Simulation summary

Zr2Ti2GaC3 [P63/mmc]; PET-MAD, by thermodynamic integration; m.p. (universal ML force field) 2573 K; heat of fusion by a universal potential 360.0 kJ/mol; solid-to-liquid volume change predicted by a foundation-model potential 5.8 %
ZrSn$_3$O$_8$ [Immm]; DFT (PBEsol); orientation-averaged linear thermal expansion coefficient α$_L$(300 K) 3.241 ppm/K; overall Grueneisen parameter (T = 300 K) 0.728; heat capacity at constant pressure (300 K) 229.3 J/(mol K); entropy S at T = 298.15 K 224.4 J/(mol K)
Na$_2$U$_2$HfSe$_6$ [C2/m]; r²SCAN+rVV10; energy above the ground-state hull 50 meV per atom; E$_{coh}$ 4.91 eV per atom; electronic DOS g(E$_F$) 0.08 per eV per atom; band value of the electronic specific heat coefficient 2.0 mJ/(mol K²); calculated density 6.55 g cm⁻³; spin-orbit-corrected formation energy per atom -1.516 eV per atom
Ti2TeSe3 [Pm]; r²SCAN+rVV10; energy above the ground-state hull 4 meV per atom; E$_{coh}$ 4.59 eV per atom; electronic DOS g(E$_F$) 0.24 per eV per atom; band value of the electronic specific heat coefficient 3.48 mJ/(mol K²); calculated density 5.40 g cm⁻³; spin-orbit-corrected formation energy per atom -1.185 eV per atom
Sc2RuAu [Fm-3m]; r2SCAN meta-GGA; energy above the ground-state hull 86 meV per atom; E$_{coh}$ 5.15 eV per atom; electronic DOS g(E$_F$) 0.54 per eV per atom; band value of the electronic specific heat coefficient 5.08 mJ/(mol K²); calculated density 9.11 g cm⁻³; spin-orbit-corrected formation energy per atom -0.730 eV per atom
TiAs [P6$_3$/mmc]; r2SCAN meta-GGA; energy above the ground-state hull 0.0 meV per atom; E$_{coh}$ 4.84 eV per atom; electronic DOS g(E$_F$) 0.47 per eV per atom; band value of the electronic specific heat coefficient 2.20 mJ/(mol K²); calculated density 5.90 g cm⁻³
Hf$_2$Co$_4$Ga$_3$ [C2/m]; r2SCAN meta-GGA; energy above the ground-state hull 68 meV per atom; E$_{coh}$ 4.82 eV per atom; electronic DOS g(E$_F$) 0.32 per eV per atom; band value of the electronic specific heat coefficient 6.75 mJ/(mol K²); calculated density 10.56 g cm⁻³; spin-orbit-corrected formation energy per atom -0.365 eV per atom
Hf$_2$V$_4$AsP [Amm2], superlattice with 1/1 periodicity; PBEsol+DMFT; Sommerfeld coefficient 12.592 mJ/(mol K²)
LaAgSn [F$\bar{4}$3m]; DFT (PBEsol); lowest ω$_{opt}$(Γ) (< 0 if imaginary) 122.7 cm-1; orientation-averaged linear thermal expansion coefficient α$_L$(300 K) 12.18 ppm/K; overall Grueneisen parameter (T = 300 K) 1.712; heat capacity at constant pressure (300 K) 74.73 J/(mol K); entropy S at T = 298.15 K 130.26 J/(mol K)
KCaMnBr$_6$ [P$\bar{3}$1c]; r²SCAN+U+rVV10; energy above the ground-state hull 90 meV per atom; electronic DOS g(E$_F$) 1.04 per eV per atom; band value of the electronic specific heat coefficient 22.05 mJ/(mol K²); calculated density 3.44 g cm⁻³
Ca$_2$Pt$_4$CuGa$_3$ [P$\bar{4}$m2]; r2SCAN meta-GGA; energy above the ground-state hull 15 meV per atom; E$_{coh}$ 4.80 eV per atom; electronic DOS g(E$_F$) 0.35 per eV per atom; band value of the electronic specific heat coefficient 8.4 mJ/(mol K²); calculated density 10.33 g cm⁻³; spin-orbit-corrected formation energy per atom -0.840 eV per atom
Sc2TiNi4Ge4 [Immm]; r2SCAN meta-GGA; energy above the ground-state hull 48 meV per atom; E$_{coh}$ 4.94 eV per atom; electronic DOS g(E$_F$) 0.59 per eV per atom; band value of the electronic specific heat coefficient 15.3 mJ/(mol K²); calculated density 6.89 g cm⁻³
Hf$_2$FeNiBi$_2$ [I$\bar{4}$2d]; r2SCAN meta-GGA; constant-volume heat capacity at 50 K 49.8 J/(mol K); constant-volume heat capacity at 100 K 102.0 J/(mol K); constant-volume heat capacity at 200 K 134.4 J/(mol K); constant-volume heat capacity at 298 K 142.2 J/(mol K); constant-volume heat capacity at 600 K 147.6 J/(mol K); constant-volume heat capacity at 1000 K 148.8 J/(mol K)
LaIrSn$_5$ [P4/mmm]; r2SCAN meta-GGA; energy above the ground-state hull 112 meV per atom; E$_{coh}$ 4.28 eV per atom; electronic DOS g(E$_F$) 0.51 per eV per atom; band value of the electronic specific heat coefficient 8.47 mJ/(mol K²); calculated density 8.83 g cm⁻³; spin-orbit-corrected formation energy per atom -0.362 eV per atom
CuCrVS$_4$ [Imma]; r2SCAN meta-GGA; energy above the ground-state hull 4 meV per atom; E$_{coh}$ 4.36 eV per atom; electronic DOS g(E$_F$) 0.33 per eV per atom; band value of the electronic specific heat coefficient 5.46 mJ/(mol K²); calculated density 4.10 g cm⁻³
Cu$_3$Sn [Cmcm]; r2SCAN meta-GGA; vib. entropy (50 K) 18.0 J/(mol K); vib. entropy (100 K) 57.2 J/(mol K); vib. entropy (200 K) 115.6 J/(mol K); vib. entropy (298 K) 153.2 J/(mol K); vib. entropy (600 K) 221.6 J/(mol K); vib. entropy (1000 K) 272.4 J/(mol K)
Co$_3$PtAl$_4$ [R3]; PBEsol+DMFT; Sommerfeld coefficient 24.096 mJ/(mol K²)
NbPt$_4$ [Imma]; r2SCAN meta-GGA; energy above the ground-state hull 75 meV per atom; E$_{coh}$ 6.37 eV per atom; electronic DOS g(E$_F$) 0.38 per eV per atom; band value of the electronic specific heat coefficient 4.50 mJ/(mol K²); calculated density 18.2 g cm⁻³; spin-orbit-corrected formation energy per atom -0.519 eV per atom
Zr2TiNi [P4mm]; r2SCAN meta-GGA; energy above the ground-state hull 82 meV per atom; E$_{coh}$ 5.33 eV per atom; electronic DOS g(E$_F$) 1.07 per eV per atom; band value of the electronic specific heat coefficient 10.08 mJ/(mol K²); calculated density 6.64 g cm⁻³
Nd$_2$Sm$_2$NICl$_4$ [C2/m]; r²SCAN+rVV10 (remark: 4f levels left out); energy above the ground-state hull 24 meV per atom; electronic DOS g(E$_F$) 0.06 per eV per atom; band value of the electronic specific heat coefficient 1.5 mJ/(mol K²); calculated density 5.51 g cm⁻³; spin-orbit-corrected formation energy per atom -2.090 eV per atom
a-Se-Te-Sb (34 at.% Te and 31 at.% Sb, balance Se); r²SCAN+rVV10 (remark: a learned potential made the glass); S$_{vib}$ at T = 300 K 5.76 k_B per atom; zero-point energy 19.3 meV per atom
Sr$_2$AgBi [P4/mmm]; r²SCAN+rVV10; energy above the ground-state hull 137 meV per atom; E$_{coh}$ 3.07 eV per atom; electronic DOS g(E$_F$) 0.30 per eV per atom; band value of the electronic specific heat coefficient 2.84 mJ/(mol K²); calculated density 6.44 g cm⁻³; spin-orbit-corrected formation energy per atom -0.660 eV per atom
InSn$_2$Te$_3$ [Immm]; r²SCAN+rVV10; energy above the ground-state hull 27 meV per atom; E$_{coh}$ 3.16 eV per atom; electronic DOS g(E$_F$) 0.37 per eV per atom; band value of the electronic specific heat coefficient 5.28 mJ/(mol K²); calculated density 6.57 g cm⁻³; spin-orbit-corrected formation energy per atom -0.298 eV per atom
Zr$_6$IrC$_4$ [Cmcm]; r2SCAN meta-GGA; energy above the ground-state hull 13 meV per atom; E$_{coh}$ 7.47 eV per atom; electronic DOS g(E$_F$) 0.25 per eV per atom; band value of the electronic specific heat coefficient 6.5 mJ/(mol K²); calculated density 7.86 g cm⁻³; spin-orbit-corrected formation energy per atom -0.951 eV per atom
CaNiRuGe2 [I-4m2]; r²SCAN, harmonic; edge wavenumber ratio ν$_{high}$/ν$_{low}$ for the first gap in the r2SCAN lattice vibration spectrum (1 in the absence of a gap) 1.04; r2SCAN ZPE 34.4 meV per atom; S$_{vib}$(298 K, r2SCAN) 152.5 J/(mol K)
LaAg$_2$Al$_2$ [I4/mmm]; r2SCAN meta-GGA; energy above the ground-state hull 29 meV per atom; E$_{coh}$ 3.74 eV per atom; electronic DOS g(E$_F$) 0.52 per eV per atom; band value of the electronic specific heat coefficient 6.10 mJ/(mol K²); calculated density 6.31 g cm⁻³
TaFe5Pt6 [Cmmm]; r2SCAN meta-GGA; energy above the ground-state hull 10 meV per atom; E$_{coh}$ 5.88 eV per atom; electronic DOS g(E$_F$) 0.53 per eV per atom; band value of the electronic specific heat coefficient 14.9 mJ/(mol K²); calculated density 15.84 g cm⁻³; spin-orbit-corrected formation energy per atom -0.418 eV per atom
Sc$_5$Ge$_3$ [I4/mcm]; r2SCAN meta-GGA; energy above the ground-state hull 90 meV per atom; E$_{coh}$ 4.80 eV per atom; electronic DOS g(E$_F$) 0.68 per eV per atom; band value of the electronic specific heat coefficient 12.88 mJ/(mol K²); calculated density 4.55 g cm⁻³
La$_2$Si$_3$O$_9$ [P6$_3$/m]; a learned potential, harmonic, at constant volume, without any electrons' part, on a structure that the potential relaxed and DFT didn't; harmonic vibrational heat capacity at T = 298 K using a machine-learning force field (MLFF) 234 J/(mol K)
Ca$_2$MgMoO$_6$ [P2$_1$/c]; r²SCAN, harmonic; edge wavenumber ratio ν$_{high}$/ν$_{low}$ for the first gap in the r2SCAN lattice vibration spectrum (1 in the absence of a gap) 1.02; r2SCAN ZPE 66.6 meV per atom; S$_{vib}$(298 K, r2SCAN) 183 J/(mol K)
Y2CoZnC [P4/mmm]; r2SCAN meta-GGA; energy above the ground-state hull 3 meV per atom; E$_{coh}$ 4.79 eV per atom; electronic DOS g(E$_F$) 0.51 per eV per atom; band value of the electronic specific heat coefficient 5.95 mJ/(mol K²); calculated density 5.78 g cm⁻³
LiYbBi [P63mc]; r²SCAN+rVV10; energy above the ground-state hull 9 meV per atom; E$_{coh}$ 3.02 eV per atom; electronic DOS g(E$_F$) 0.23 per eV per atom; band value of the electronic specific heat coefficient 1.59 mJ/(mol K²); calculated density 8.77 g cm⁻³; spin-orbit-corrected formation energy per atom -0.842 eV per atom